First-principles data

| Formula | Symmetry | Method | Remark | Formation enthalpy [eV atom⁻¹] |
|---|---|---|---|---|
| chalcopyrite CdSiSb2 | - | TM | doubtful: it includes the strain energy of another functional's geometry | 0.1 |
| MgSnSe2 | No. 187 | PET-MAD-S 1.6 (machine-learned potential) | - | -0.7 |